| Formula | Symmetry | Method | Result |
|---|---|---|---|
| Pt3Al7 | Im-3m | EAM (force field) | unit-cell volume 671.8 Å³; number of atoms in the cell 40; volume per atom 16.79 Å³ |
| Ni5IrZn6 | Cmmm | DFT-r2SCAN | cell volume (24 atoms) 286.6 Å³ |
| RbY5Te14 | P21/m | r2SCAN+rVV10 | cell volume V 1298 Å³; number of atoms in the cell 40; volume per atom 32.44 Å³ |
| ThBi | Pm-3m | MACE-MPA-0 (machine-learned potential) | cell volume V (Z = 1) 61.39 Å³ |
| BaVO2H | P4/mmm | DFT-PBEsol | unit cell volume 60.47 Å³; number of atoms in the cell 5 |
| NiAuBi3 | C2/m | DFT-r2SCAN | unit-cell volume 489.0 Å³; number of formula units Z 4; volume per atom 24.45 Å³ |
| HfSnS2Se2 | Pm | PBE+D3(BJ) | unit cell volume (Z = 1) 143.6 Å³; volume per atom 23.94 Å³ |
| Cs2MoS4 | Pnma | r2SCAN+rVV10 | volume of the unit cell 915.9 Å³; number of atoms in the cell 28 |
| W3HfSe6Te2 | P3m1 | PBE+D3(BJ) | volume of the unit cell (Z = 1) 263.0 Å³ |
| rock-salt YAs | Fm-3m | PW91 | unit cell volume 197.4 Å³; number of formula units Z 4; volume per atom 24.67 Å³ |
| Nb2IrCo3 | P63/mmc | DFT-r2SCAN | volume of the conventional unit cell 159.1 Å³; number of formula units Z 2 |
| CsCu3Se2 | P-3m1 | vdW-DF3-opt2 | conventional cell volume 169.4 Å³; number of formula units Z 1; volume per atom 28.23 Å³ |
| Ta2TiMo5 | Fmmm | DFT-PBEsol | conventional cell volume 505.5 Å³; number of atoms in the cell 32; volume per atom 15.80 Å³ |
| AuTaS2 | P-6m2 | DFT-PBE | unit cell volume 75.24 Å³; number of formula units Z 1; volume per atom 18.81 Å³ |
| KRaAsS4 | P21/m | r2SCAN+rVV10 | unit cell volume 412.0 Å³; number of formula units Z 2; volume per atom 29.43 Å³ |
| Fe3Sc5O12 | P-6m2 | DFT-r2SCAN | volume of the conventional unit cell (20 atoms) 229.2 Å³ |
| BaCN2 | C2/m | BLYP | cell volume V (8 atoms) 173.7 Å³ |
| FePdAl2 | P4/mmm | SevenNet-l3i5 (machine-learned potential) | conventional cell volume 51.85 Å³; number of formula units Z 1 |
| NbTi2Ru | P4/mmm | DFT-r2SCAN | unit cell volume (4 atoms) 63.80 Å³ |
| ZrV4Ru5 | P4/mmm | DFT-r2SCAN | unit cell volume (Z = 1) 142.3 Å³; volume per atom 14.23 Å³ |
| bcc Au | - | DFT-PBEsol | unit-cell volume (2 atoms) 34.11 Å³ |
| TiNbGe | P3m1 | DFT-r2SCAN | cell volume 52.36 Å³; number of atoms in the cell 3 |
| Ag3Si | P63/mmc | r2SCAN-L | cell volume (8 atoms) 136.7 Å³ |
| YNiZn4 | F-43m | DFT-PBEsol | volume of the conventional unit cell 368.3 Å³; number of formula units Z 4 |